formula; space group; theory; result
B2 CsAu; -; DFT (PBE); volume of the unit cell (Z = 1) 81.23 Å³
Ra2NiN2; #139; r2SCAN meta-GGA; "conventional cell volume (10 atoms) 232.5 Å³; volume per atom 23.25 Å³"
BaCa2MgO; #123; r2SCAN meta-GGA; "cell volume V 138.9 Å³; number of formula units Z 1"
Rb2VOF4; #33; r2SCAN+U; "unit-cell volume 525.8 Å³; number of atoms in the cell 32"
MgSc3Pd2; #123; HSE06 hybrid DFT; unit cell volume (Z = 1) 117.9 Å³
Cu4SnP10; #160; r2SCAN meta-GGA; volume of the unit cell (hexagonal axes, Z = 3) 814.5 Å³
Sr3H5F; #63; r2SCAN meta-GGA; cell volume V (Z = 4) 566.3 Å³
VTiTaO6; #102; r2SCAN meta-GGA; "volume of the conventional unit cell 194.7 Å³; number of atoms in the cell 18; volume per atom 10.82 Å³"
GdMnNiCu3; #38; r2SCAN meta-GGA; volume of the unit cell (Z = 2) 179.4 Å³
cubic Laves phase ScNi2; -; DFT (PBEsol); volume of the conventional unit cell (Z = 8) 316.4 Å³
Sc4Ru3In; #123; DFT (PBEsol); conventional cell volume (8 atoms) 137.4 Å³
CoNb4S4; #12; r2SCAN meta-GGA; "conventional cell volume 708.5 Å³; number of atoms in the cell 36; volume per atom 19.68 Å³"
Be3MgSeTe3; #160; PET-OMat-S (machine-learned potential); "unit cell volume (hexagonal axes, 24 atoms) 574.6 Å³; volume per atom 23.94 Å³"
La2Pt2Al; #71; r2SCAN meta-GGA; "volume of the unit cell (Z = 2) 230.7 Å³; volume per atom 23.07 Å³"
La2Co3AgSi4; #21; SevenNet-0 (machine-learned potential); "conventional cell volume 341.2 Å³; number of formula units Z 2; volume per atom 17.06 Å³"
SnPt3Ge2; #191; r2SCAN meta-GGA; unit cell volume (6 atoms) 113.3 Å³
In15GaN16; #156; r2SCAN+rVV10; "cell volume 486.4 Å³; number of formula units Z 1"
In2AlN3; #119; DFT (PBE); "conventional cell volume 168.6 Å³; number of formula units Z 2"
AlB2-type HfB2; #191; rSCAN; unit cell volume (Z = 1) 29.64 Å³
HgAg2I4; I-42m; HSE06 hybrid DFT; "unit-cell volume 559.8 Å³; number of atoms in the cell 14; volume per atom 39.99 Å³"
Sr3Ag11; Immm; r2SCAN meta-GGA; "unit cell volume 635.6 Å³; number of formula units Z 2"
hexagonal Na3Sb; #194; r2SCAN meta-GGA; "cell volume 233.2 Å³; number of atoms in the cell 8"
Li2ZnF4; P4122; PBE0; "volume of the unit cell 292.3 Å³; number of atoms in the cell 28; volume per atom 10.44 Å³"
cubic HgF2; -; LDA+U; "cell volume V 163.8 Å³; number of formula units Z 4"